Computed values

Compound; Space group; Functional; Cell volume V [Å³]; Number of atoms in the cell; Volume per atom [Å³]
Mn2WAl; Fm-3m; r2SCAN; 228.2; 16; 14.26